Task: estimate the DFT-r2SCAN result for rhombohedral V8Ga41 intermetallic (R-3).
Answer: unit cell volume (hexagonal axes, Z = 3) 2452 Å³

Task: estimate the revPBE result for α-LiGaO2.
Answer: cell volume (hexagonal axes) 112.9 Å³ and number of atoms in the cell 12

Task: estimate the PET-MAD-S 1.6+D3(BJ) (machine-learned potential) result for tetragonal ordered Mg0.5Zn0.5Te (P-4m2).
Answer: cell volume V (4 atoms) 121.6 Å³

Q: What does SevenNet-l3i5 (machine-learned potential) give for rhombohedral potassium cadmium phosphide (K4CdP2) (R-3m)?
A: The cell volume (hexagonal axes) is 769.2 Å³, the number of formula units Z is 3 and the volume per atom is 36.63 Å³.

Task: estimate the PET-OMat-S (machine-learned potential) result for orthorhombic Mn3Pd2Ni intermetallic (Imma).
Answer: unit cell volume 341.0 Å³, number of formula units Z 4 and volume per atom 14.21 Å³

Q: What does EAM (force field) give for hexagonal Ti2AuAgAl2 intermetallic (P-6m2)?
A: The cell volume (Z = 1) is 107.6 Å³.

Q: What does DFT-r2SCAN give for hexagonal Be3B2N4 (P6_3/mmc)?
A: The conventional cell volume (18 atoms) is 115.2 Å³ and the volume per atom is 6.400 Å³.

Task: estimate the SCAN result for trigonal ordered In0.75Al0.25N (P3m1).
Answer: conventional cell volume 113.7 Å³, number of atoms in the cell 8 and volume per atom 14.21 Å³

Q: What does DFT-r2SCAN give for Ag15ZnIn4 (P4/mmm)?
A: The unit-cell volume (Z = 1) is 359.8 Å³.

Q: What does DFT-r2SCAN give for rhombohedral Ti2V2W3 intermetallic (R-3m)?
A: The cell volume (hexagonal axes) is 319.7 Å³ and the number of atoms in the cell is 21.

Task: estimate the MACE-MPA-0 (machine-learned potential) result for KLaHf2O6 (Amm2).
Answer: volume of the unit cell (20 atoms) 282.2 Å³

Task: estimate the AM05 result for rhombohedral AlBAs2 (R3m).
Answer: cell volume (hexagonal axes) 218.2 Å³ and number of formula units Z 3

Task: estimate the DFT-r2SCAN result for cubic Cs4I3F (Pm-3m).
Answer: volume of the unit cell (Z = 1) 434.8 Å³

Q: What does r2SCAN+rVV10 give for rhombohedral Cu2AgAu7AlO2 (R3m)?
A: The volume of the conventional unit cell (hexagonal axes) is 567.8 Å³, the number of formula units Z is 3 and the volume per atom is 14.56 Å³.

Q: What does DFT-r2SCAN give for SrPdCuGe2 (I-4m2)?
A: The volume of the unit cell (Z = 2) is 192.1 Å³.

Task: estimate the PET-OMat-S (machine-learned potential) result for orthorhombic Au9CuAg2 intermetallic (Cmmm).
Answer: unit cell volume (24 atoms) 418.2 Å³